First-principles data

r2SCAN meta-GGA predicts that orthorhombic BaCa<sub>3</sub>Ge<sub>2</sub> (Pmc2<sub>1</sub>, #26) (at 300 K) has a phonon thermal conductivity in the a direction inside one 100 nm grain of 0.79 W/(m K), a κ<sub>L</sub> along b in a single 100 nm grain of 0.62 W/(m K) and a κ<sub>L</sub> ∥ c (within one 100 nm grain) of 0.72 W/(m K). r2SCAN meta-GGA predicts that tetragonal Ba<sub>2</sub>Pt<sub>4</sub>SnAs<sub>3</sub> (P-4m2, #115) has a R at λ = 450 nm of 37 %, a R at λ = 550 nm of 49 %, a R at λ = 633 nm of 49 % and a R at λ = 650 nm of 50 %. a hydrogen-like model (on r2SCAN+rVV10's band mass) gives interstitial Al in rhombohedral CdIn<sub>4</sub>As<sub>4</sub>S (R3m, #160) (remark: a hydrogen-like estimate) a donor level below the CBM of 0.00 eV and a deepest defect level measured from the nearest band edge of 0.04 eV. r2SCAN meta-GGA predicts that Ti2Co2In (Immm) has a plasma frequency of 2.37 eV, a Fermi-surface rms average of v<sub>F</sub> of 2.26 ×10⁵ m/s, a ρ<sub>0λ</sub> product of 22.6 ×10⁻¹⁶ Ω m², an ω<sub>p</sub>,min of 1.83 eV, a highest plasma frequency ω<sub>p</sub> in any direction of 2.92 eV and a resistivity scaling figure of merit ρλ for the best axis of 16.5 ×10⁻¹⁶ Ω m². r2SCAN+rVV10 predicts that AuBi4Te7 (No. 164) has an average Bader charge of Bi of 0.73 e, an average Bader charge of Au of -0.14 e and an average Bader charge of Te of -0.40 e. r2SCAN meta-GGA predicts that orthorhombic CaTe<sub>2</sub>O<sub>5</sub> (Pbcn, #60) has a modulus of elasticity in shear of 21.1 GPa, a Young's modulus of elasticity of 54.8 GPa, a Poisson coefficient of 0.30, a density ρ of 4.46 g/cm^3, a bulk modulus of elasticity of 44.5 GPa and a Ranganathan–Ostoja-Starzewski anisotropy index of 1.3. r2SCAN meta-GGA predicts that hexagonal CaPd<sub>6</sub>Ga<sub>4</sub> (P-6m2, #187) has an elastic modulus c<sub>11</sub> of 194 GPa, an elastic modulus c<sub>12</sub> of 105 GPa, an elastic modulus c<sub>13</sub> of 109 GPa, an elastic modulus c<sub>33</sub> of 180 GPa and an elastic modulus c<sub>44</sub> of 59.7 GPa. r2SCAN meta-GGA gives rhombohedral GdZnPO (R-3m, #166) a one-dimensional r.m.s. amplitude of vibration of gadolinium atoms at 298 K of 0.068 Å, a one-dimensional r.m.s. amplitude of vibration of zinc atoms at 298 K of 0.092 Å, a one-dimensional r.m.s. amplitude of vibration of phosphorus atoms at 298 K of 0.078 Å and a one-dimensional r.m.s. amplitude of vibration of oxygen atoms at 298 K of 0.078 Å.